[GGA-PBE] FeZrOF5 in Cmc2_1: magnetic moment = 0.00 μB per formula unit
[r2SCAN+rVV10] sodium plutonium cadmium antimonide Na2PuCdSb2 in Pmc2_1: magnetic moment = 5.95 μB per formula unit
[r²SCAN] calcium manganese hafnium selenide CaMnHf2Se6 in Cmc2_1: magnetic moment = 0.00 μB per formula unit
[r²SCAN] CsVAsPS7 in P1 (remark: another spin order may be lower): magnetic moment = 2.00 μB per formula unit
[r2SCAN+rVV10] vanadium telluride VTe4 in P4/mcc: magnetic moment = 0.00 μB per formula unit
[r2SCAN+rVV10] thallium antimonide TlSb in Pm-3m: magnetic moment = 0.00 μB per formula unit
[GGA-PBEsol] MnSiP5 in Cm: magnetic moment = 0.00 μB per formula unit
[r²SCAN] Be2Si5H10 in P-1: magnetic moment = 0.00 μB per formula unit
[DFT-LDA] plutonium indium silicide Pu2InSi in P4/mmm (remark: not the ground state): magnetic moment = 0.00 μB per formula unit
[r2SCAN+rVV10] LiTl2BO3 in R3: magnetic moment = 0.00 μB per formula unit
[PBE+U] magnesium iron oxide Mg4Fe6O13 in Fmm2: magnetic moment = 0.00 μB per formula unit
[r2SCAN+rVV10] CoRu3Pd4Si4 in I-42m (remark: another spin order may be lower): magnetic moment = 3.33 μB per formula unit
[r²SCAN] Ba-Cu-Ga compound Ba3Cu2Ga in P2_1/m: magnetic moment = 0.00 μB per formula unit
[r²SCAN] Sr-Pt-Ga compound Sr2PtGa in R3m: magnetic moment = 0.00 μB per formula unit
[r2SCAN+rVV10] thallium thulium bismuth telluride Tl5Tm2Bi3Te10 in Cmcm (remark: 4f moments left out): magnetic moment = 0.00 μB per formula unit
[WC] Fe-Pd-Ni compound FePdNi in Imm2: magnetic moment = 3.74 μB per formula unit